DFT results

We ran r2SCAN on CsPt4Si4 (I422) and found that its solar absorptivity of a planar surface is 61 %, its −ε_1/ε_2 at 633 nm is 0.00, its reflectance (633 nm) is 40 % and its T_vis (daylight, 10 nm thick film) is 31 %.
We ran SCAN on C2HfSi (R3m) (-1.2% isotropic strain within the (0001) plane) and found that its ΔE vs. the undeformed cell is 4.226 meV atom⁻¹ and its average in-plane normal stress (+ tensile, − compressive) is -4.336 GPa.
We ran PET-OMAD-S (machine-learned potential) on WSi (Pm-3m) (remark: without LO-TO splitting) and found that its highest Γ-point phonon frequency is 301 cm⁻¹.
We ran PET-OMAD-S (machine-learned potential) on CaAl2Si2-type As2BaMg2 (P-3m1) and found that its formation energy per atom is -0.94 eV atom⁻¹.
When MnMoI6 (R3) is calculated with r2SCAN+U+rVV10, the volumetric mass density is 5.36 g/cc, the energy relative to competing phases is 54 meV atom⁻¹ and the DOS(E_F) is 0.76 per eV per atom.
We ran r2SCAN on WC-type MoN (P-6m2) and found that its lowest zone-center optical phonon frequency (negative if imaginary) is 495.9 cm⁻¹.
When Li2CaPbO4 (I-42m) is calculated with PBEsol, the CBM effective mass is 0.53 m0.
We ran HSE06 on NbOF3 (Cm) and found that its calculated E_g^dir is 5.68 eV.